r2SCAN gives Ir2Ra3O9 (#167) a unit-cell volume (hexagonal axes) of 1304 Å³, a number of formula units Z of 6 and a volume per atom of 15.52 Å³.
LDA gives cubic HfO2 (#225) a unit-cell volume of 124.3 Å³, a number of formula units Z of 4 and a volume per atom of 10.36 Å³.
Stillinger-Weber (force field) predicts that R8 Si has a unit-cell volume (hexagonal axes) of 432.0 Å³ and a number of atoms in the cell of 24.
r2SCAN+U predicts that MnAgCsO3 (#51) has a unit-cell volume of 259.6 Å³, a number of atoms in the cell of 12 and a volume per atom of 21.63 Å³.